Simulation summary

Lu2SSe2 [Immm], +2% uniaxial strain along [001] by r2SCAN → hole mass (harmonic mean over directions) 0.383 m_e, energy relative to the unstrained cell 1.688 meV/atom, uniaxial stress, positive in tension 1.160 GPa
Rb2GeClBr5 [I4mm], on the lattice of Cs2GeClBr5 by HSE06 (remark: doubtful) → hole mass (harmonic mean over directions) 1.443 m_e